{"compound": "PtK2O2", "space_group": "Cmc21", "method": "r2SCAN", "volume [Å³ per atom]": 16.8}
{"compound": "Ba2CrNpS6", "space_group": "C2/m", "method": "r2SCAN", "mean Bader charge (Ba) [e]": 1.53, "mean Bader charge (Cr) [e]": 1.44, "mean Bader charge (Np) [e]": 1.99, "mean Bader charge (S) [e]": -1.08}
{"compound": "WZnN2", "space_group": "P63/mmc", "system": "negative charge carriers (e⁻)", "method": "HSE06 + SOC", "Seebeck coefficient at 600 K (doping 1e+18 per cm³) [μV/K]": -641, "Seebeck coefficient at 600 K (doping 1e+19 per cm³) [μV/K]": -444, "Seebeck coefficient at 600 K (doping 1e+20 per cm³) [μV/K]": -250, "Seebeck coefficient at 600 K (doping 1e+21 per cm³) [μV/K]": -93}
{"compound": "xenotime YPO4", "system": "Zr atom occupying an Y lattice site (Zr_{Y}), in the growth that favours it most", "method": "r²SCAN with HSE06 band edges", "formation energy with Fermi level at valence band top (charge +1) [eV]": -3.59, "formation energy with Fermi level at valence band top (charge 0) [eV]": 1.59, "formation energy with Fermi level at valence band top (charge -1) [eV]": 9.23}
{"compound": "BiDyBa2O6", "space_group": "Fm-3m", "system": "positive charge carriers (holes)", "method": "r²SCAN + SOC", "Seebeck coefficient at 300 K (doping 1e+18 per cm³) [μV/K]": 748, "Seebeck coefficient at 300 K (doping 1e+19 per cm³) [μV/K]": 550, "Seebeck coefficient at 300 K (doping 1e+20 per cm³) [μV/K]": 353, "Seebeck coefficient at 300 K (doping 1e+21 per cm³) [μV/K]": 164}
{"compound": "TaBiF8", "space_group": "P21/m", "method": "r²SCAN+rVV10", "nearest neighbours (Ta–F) [Å]": 1.85, "nearest neighbours (Bi–F) [Å]": 2.19}
{"compound": "stibioclaudetite (SbAsO3)", "space_group": "P21/c", "method": "r²SCAN+rVV10 and r²SCAN", "mean longitudinal polar phonon [meV]": 54}
{"compound": "Ga2InPd8", "space_group": "Immm", "method": "r2SCAN", "permittivity at 633 nm (ε1)": -6.5, "permittivity at 633 nm (ε2)": 22}